Computed values

Ni2GaSbO6 [No. 146] by r²SCAN+U => vibrational entropy S_vib at T = 50 K 6 J/(mol K), vibrational entropy S_vib at T = 100 K 31 J/(mol K), vibrational entropy S_vib at T = 200 K 102 J/(mol K), vibrational entropy S_vib at T = 298 K 168 J/(mol K), vibrational entropy S_vib at T = 600 K 316 J/(mol K), vibrational entropy S_vib at T = 1000 K 438 J/(mol K)
InCrSe3 [No. 62] by r²SCAN+rVV10 => constant-volume heat capacity (Cv, 50 K) 40.5 J/(mol K), constant-volume heat capacity (Cv, 100 K) 81.0 J/(mol K), constant-volume heat capacity (Cv, 200 K) 110.0 J/(mol K), constant-volume heat capacity (Cv, 298 K) 117.5 J/(mol K), constant-volume heat capacity (Cv, 600 K) 123.0 J/(mol K), constant-volume heat capacity (Cv, 1000 K) 124.0 J/(mol K)
La6Mg2N [No. 225] by r²SCAN => E above hull 46 meV atom⁻¹, cohesive energy 3.92 eV per atom, total density of states (TDOS) at EF 0.87 per eV per atom, bare electronic specific heat coefficient γ 18.54 mJ/(mol K²), calculated density 5.23 g/cm^3
BaIn3Sn [No. 44] by r²SCAN => E above hull 15 meV atom⁻¹, cohesive energy 2.97 eV per atom, total density of states (TDOS) at EF 0.25 per eV per atom, bare electronic specific heat coefficient γ 2.90 mJ/(mol K²), calculated density 6.40 g/cm^3, E_form (SOC) -0.478 eV per atom
Ba7Nb(BO3)6 [No. 148] by r²SCAN => vibrational entropy S_vib at T = 50 K 83 J/(mol K), vibrational entropy S_vib at T = 100 K 237 J/(mol K), vibrational entropy S_vib at T = 200 K 506 J/(mol K), vibrational entropy S_vib at T = 298 K 710 J/(mol K), vibrational entropy S_vib at T = 600 K 1152 J/(mol K), vibrational entropy S_vib at T = 1000 K 1526 J/(mol K)
Au2Sn3 [No. 194] by r²SCAN => E above hull 32 meV atom⁻¹, cohesive energy 3.41 eV per atom, total density of states (TDOS) at EF 0.39 per eV per atom, bare electronic specific heat coefficient γ 4.65 mJ/(mol K²), calculated density 10.24 g/cm^3, E_form (SOC) -0.091 eV per atom
amorphous Ge17As8Se75 by r²SCAN+rVV10 (remark: a learned potential made the glass) => vibrational entropy (300 K) 5.00 k_B per atom, ZPE 27.2 meV atom⁻¹
Hf3Co4Si4 [Immm] by r²SCAN, quasi-harmonic to first order, at constant pressure, with the electrons' part, if any => CP (r²SCAN, T = 300 K) 249 J/(mol K)
Hf3Ti7Ga3Sb3 [No. 189] by r²SCAN => E above hull 45 meV atom⁻¹, cohesive energy 4.81 eV per atom, total density of states (TDOS) at EF 0.52 per eV per atom, bare electronic specific heat coefficient γ 19.5 mJ/(mol K²), calculated density 8.17 g/cm^3, E_form (SOC) -0.557 eV per atom
Ir3Ga4 [No. 166] by r²SCAN => E above hull 42 meV atom⁻¹, cohesive energy 5.12 eV per atom, total density of states (TDOS) at EF 0.44 per eV per atom, bare electronic specific heat coefficient γ 7.28 mJ/(mol K²), calculated density 13.45 g/cm^3, E_form (SOC) -0.422 eV per atom
AgCuIn2Te2Se2 [No. 5] by r²SCAN+rVV10 => vibrational entropy S_vib at T = 50 K 69.6 J/(mol K), vibrational entropy S_vib at T = 100 K 155.2 J/(mol K), vibrational entropy S_vib at T = 200 K 274.4 J/(mol K), vibrational entropy S_vib at T = 298 K 349.6 J/(mol K), vibrational entropy S_vib at T = 600 K 487.2 J/(mol K), vibrational entropy S_vib at T = 1000 K 588.0 J/(mol K)
KAg2SnBr8 [No. 2] by r²SCAN+rVV10 => E above hull 71 meV atom⁻¹, cohesive energy 2.63 eV per atom, total density of states (TDOS) at EF 0.11 per eV per atom, bare electronic specific heat coefficient γ 3.2 mJ/(mol K²), calculated density 4.62 g/cm^3, E_form (SOC) -0.748 eV per atom
Cs2Au2SnS4 [Fddd] by r²SCAN+rVV10 => vibrational entropy S_vib at T = 50 K 87.3 J/(mol K), vibrational entropy S_vib at T = 100 K 178.2 J/(mol K), vibrational entropy S_vib at T = 200 K 299.7 J/(mol K), vibrational entropy S_vib at T = 298 K 381.6 J/(mol K), vibrational entropy S_vib at T = 600 K 532.8 J/(mol K), vibrational entropy S_vib at T = 1000 K 646.2 J/(mol K)
TiNiCu2 [F-43m] by r²SCAN => E above hull 82 meV atom⁻¹, cohesive energy 4.43 eV per atom, total density of states (TDOS) at EF 0.77 per eV per atom, bare electronic specific heat coefficient γ 7.24 mJ/(mol K²), calculated density 7.91 g/cm^3
Y5Si2Se2 [No. 64] by r²SCAN => E above hull 102 meV atom⁻¹, cohesive energy 5.19 eV per atom, total density of states (TDOS) at EF 0.63 per eV per atom, bare electronic specific heat coefficient γ 13.23 mJ/(mol K²), calculated density 5.18 g/cm^3
NiPtGe2 [No. 11] by PBEsol+DMFT at 600 K with a fixed double counting => proportion of states on the magnetic ions at the poorer edge of the DMFT band gap, defined as 0 if the gap is absent or set by a broad band 0.00 %, electronic heat capacity coefficient by DMFT 3.96 mJ/(mol K²)